First-principles data

## GeIrS (P21/c)
r²SCAN results
mean atoms-in-molecules (AIM) charge on Ge: 0.76 e
mean atoms-in-molecules (AIM) charge on Ir: -0.18 e
mean atoms-in-molecules (AIM) charge on S: -0.57 e